IrH2Cl6 (C2/c, #15) by r2SCAN+rVV10 -> highest spin moment in any atom-centred sphere 0.45 μ_B
ZrAl2 (Cmmm) by phonons alone in r2SCAN, at 300 K -> electron mean free path λ at 300 K (r2SCAN) 14.4 nm
Ca3TeS2 (P-3m1, #164), holes in the valence band by r2SCAN+SOC -> maximum power factor per unit relaxation time (PF/τ) at 300 K 4.2 ×10¹⁰ W/(m K² s), maximum power factor per unit relaxation time (PF/τ) at 600 K 8.4 ×10¹⁰ W/(m K² s), maximum power factor per unit relaxation time (PF/τ) at 900 K 12 ×10¹⁰ W/(m K² s)
MoS2 (P63/mmc, #194), interstitial Cl (Cl(i)) diffusion, bulk 2H, charge state +1 by r²SCAN -> migration barrier in the (0 0 1) plane 0.07 eV
GaAs, Ga-vacancy-assisted migration of Ga-site B, zinc-blende, charge state -3 by CCSD(T) embedded in RPA+ (remark: this method missed its lab check) -> activation energy for 3D migration 3.00 eV
Sc2AuAl2 (P4/mbm, #127) by r²SCAN -> calculated bandgap energy 0.00 eV
Ag6RhBr12 (R-3, #148) by r2SCAN+rVV10 -> EFG V_zz (Ag) 4.35 ×10²¹ V/m², electric field gradient asymmetry η at the silver nucleus 0.47, EFG V_zz (Rh) 0.60 ×10²¹ V/m², electric field gradient asymmetry η at the rhodium nucleus 0.00
Rb4LaCe3S8 (R-3m, #166), T = 300 K by r2SCAN+rVV10 -> lattice thermal conductivity κ_L of an individual 100 nm crystallite along the a axis 3.0 W m-1 K-1, κ_L ∥ b (within one 100 nm grain) 3.0 W m-1 K-1, lattice thermal conductivity along the c axis within a single 100 nm grain 1.6 W m-1 K-1